| formula | space group | method | calculated least direct gap [eV] | calculated band gap with spin-orbit coupling [eV] | calculated least direct gap with spin-orbit coupling [eV] |
|---|---|---|---|---|---|
| H9 Li2 Re1 | Cm, monoclinic | HSE06 | 5.79 | 5.61 | 5.71 |